First-principles data

crystal  space group  functional  result
LuFrO2  P6_3/mmc, #194  PET-MAD-S 1.6 (machine-learned potential)  unit-cell volume 150.4 Å³; number of formula units Z 2
Lu2N  P-3m1, #164  MS-B86bl  cell volume (Z = 1) 56.50 Å³
AgCd2TlSe4  I-42m  optB88-vdW  conventional cell volume (16 atoms) 487.6 Å³
GaIn2P3  I-4m2, #119  r2SCAN  unit cell volume (12 atoms) 285.7 Å³
wolframite-type MoZnO4  -  HSE06  cell volume V 131.9 Å³; number of atoms in the cell 12; volume per atom 10.99 Å³
Zn2Ca  Fd-3m, #227  LDA  unit-cell volume (Z = 8) 436.8 Å³
Ga4GeSb2Se  I-42m, #121  LDA  volume of the conventional unit cell (16 atoms) 406.3 Å³
Zn3K2N2Te  P6/mmm, #191  LDA  unit-cell volume (8 atoms) 189.6 Å³; volume per atom 23.70 Å³
sodalite-type Mg4P6N12S  -  r2SCAN  conventional cell volume (46 atoms) 569.0 Å³
Pt2Rh3Ni  P4/mmm, #123  r2SCAN  unit cell volume 82.74 Å³; number of atoms in the cell 6
ordered GeS0.5Te0.5  P2_1/m, #11  HSE06  unit cell volume 198.5 Å³; number of atoms in the cell 8
Ti2PbSrO6  I4mm, #107  MACE-MPA-0 (machine-learned potential)  unit cell volume 254.3 Å³; number of atoms in the cell 20; volume per atom 12.72 Å³
NiCo2  Pnma, #62  PBEsol  cell volume V (Z = 4) 124.3 Å³; volume per atom 10.36 Å³
ordered AlAs0.5Sb0.5  R3m, #160  PBE+D3  volume of the unit cell (hexagonal axes) 316.0 Å³; number of atoms in the cell 12
Ru3WO8  Immm, #71  PET-OMat-S (machine-learned potential)  cell volume 265.5 Å³; number of atoms in the cell 24; volume per atom 11.06 Å³
Mg3HgSe2Te2  P3m1  AM05  cell volume V 243.1 Å³; number of formula units Z 1; volume per atom 30.39 Å³
InRaO6I  P312, #149  r2SCAN  volume of the conventional unit cell 151.3 Å³; number of formula units Z 1
YLuO3  Pnma, #62  r2SCAN  unit cell volume (Z = 4) 269.4 Å³
cubic SrF2  Fm-3m, #225  r2SCAN  unit cell volume 194.8 Å³; number of atoms in the cell 12
IrOs11Si12  P1, #1  r2SCAN  cell volume V 324.0 Å³; number of atoms in the cell 24
SrLi4CTe  R3m  PET-MAD-S 1.6 (machine-learned potential)  unit-cell volume (hexagonal axes, 21 atoms) 379.1 Å³
PtZrSi  Pnma, #62  r2SCAN+SOC  unit cell volume 195.8 Å³; number of formula units Z 4
RbVTe3  C2221  r2SCAN  unit-cell volume 661.5 Å³; number of atoms in the cell 20; volume per atom 33.07 Å³
Ga3Sc2YN6  C2, #5  PBEsol  volume of the unit cell 262.5 Å³; number of formula units Z 2